First-principles data

When cubic CaZrF6 (space group Fm-3m) (+1.6% biaxial strain in the (001) plane) is calculated with r²SCAN, the lowest optical phonon at the zone centre (negative if imaginary) is 45.97 cm⁻¹, the mean electronic relative permittivity is 1.880, the long-wavelength refractive index (mean over directions) is 1.371 and the birefringence (extraordinary less ordinary index) is 0.000. We ran HSE06 on SnAg2BaSi (space group I4mm) (remark: doubtful: it includes the strain energy of another functional's geometry) and found that its formation energy is -0.31 eV per atom. We ran r²SCAN on PdHfSi (space group P-62m) and found that its plasma frequency is 1.52 eV, its rms Fermi velocity is 1.82 ×10⁵ m/s, its resistivity times mean free path is 48.4 ×10⁻¹⁶ Ω m², its lowest plasma frequency is 1.27 eV, its highest plasma frequency is 1.93 eV and its resistivity times mean free path along best axis is 34.3 ×10⁻¹⁶ Ω m². We ran r²SCAN on ScZrCu2Ga2 (space group P-6m2) (on the lattice of YZrCu2Ga2) and found that its density of states within about 0.2 eV of the Fermi level is 0.698 states/eV per atom, its Drude plasma energy (mean over directions) is 3.159 eV, its Drude plasma energy (in the basal plane) is 3.332 eV, its Drude plasma energy (along c) is 2.782 eV, its resistivity times mean free path, ρλ (mean over directions) is 16.29 10⁻¹⁶ Ω m² and its resistivity times mean free path, ρλ (in the basal plane) is 16.04 10⁻¹⁶ Ω m². When GaAuLa (space group C2/m) is calculated with r²SCAN, the computed band gap is 0.00 eV. When ScLuAsTe (space group R3m) is calculated with PBEsol, the density of states within about 0.2 eV of the Fermi level is 0.481 states/eV per atom, the mean Fermi velocity is 3.952 10⁵ m/s, the shear modulus (Hill average) is 50.72 GPa, the Young's modulus (Hill average) is 125.4 GPa, the elastic constant C11 is 134.3 GPa and the elastic constant C12 is 46.21 GPa. We ran r²SCAN with HSE06 band edges on the hydrogen interstitial in In4Bi3S10 (space group P-1) and found that its zero phonon line (hole capture at charge -1) is 1.10 eV, its relaxation energy (hole capture at charge -1) is 0.36 eV, its mean phonon energy (hole capture at charge -1) is 26 meV, its classical barrier to nonradiative capture (hole capture at charge -1) is 0.39 eV, its emission peak if radiative (hole capture at charge -1) is 0.75 eV and its emission width at 300 K (hole capture at charge -1) is 0.33 eV. When BSi2As (space group I-42d) (-0.75% biaxial strain in the (001) plane) is calculated with r²SCAN, the lowest optical phonon at the zone centre (negative if imaginary) is 158.1 cm⁻¹.